Simulation summary

At the r2SCAN level, V3CrB2 (space group Amm2) shows a net magnetic moment of 0.28 μB per formula unit.
At the WC level, Pt6Co2FeHf3 (space group C2/m) (remark: another spin order may be lower) shows a net magnetic moment of 3.60 μB per formula unit.
At the HSE06 level, Sc3YO6 (space group P2_1/m) shows a net magnetic moment of 0.00 μB per formula unit.
According to PBEsol, MoNb4Ti2Hf (space group R-3m) has a net magnetic moment of 0.00 μB per formula unit.
According to r2SCAN, Cr3Co (space group Pm-3n) has a net magnetic moment of 2.76 μB per formula unit.
At the r2SCAN level, normal spinel V2ZnO4 (remark: the magnetic order is undecided) shows a net magnetic moment of 0.00 μB per formula unit.
At the r²SCAN+U level, CrAlNiO4 (space group Imma) shows a net magnetic moment of 0.00 μB per formula unit.
According to r2SCAN, Y12Ni5Si2 (space group Imm2) has a net magnetic moment of 0.66 μB per formula unit.
According to r²SCAN+rVV10, GaBaGeH (space group P3m1) has a net magnetic moment of 0.00 μB per formula unit.
According to HSE06, LuAuO2 (space group R-3m) has a net magnetic moment of 0.00 μB per formula unit.
At the r2SCAN level, ZnSc3 (space group Imma) shows a net magnetic moment of 0.71 μB per formula unit.
According to r²SCAN+rVV10, BaC6 (space group P6_3/mmc) has a net magnetic moment of 0.00 μB per formula unit.
At the r2SCAN level, YCo (space group Pm-3m) shows a net magnetic moment of 0.00 μB per formula unit.
At the r2SCAN level, inverse perovskite PbBa3O shows a net magnetic moment of 0.00 μB per formula unit.
According to PBEsol, ZrCuF6 (space group C2/m) (remark: other calculations of this phase find no net moment) has a net magnetic moment of 1.00 μB per formula unit.
At the r²SCAN+rVV10 level, ZnYCsSe3 (space group Cmcm) shows a net magnetic moment of 0.00 μB per formula unit.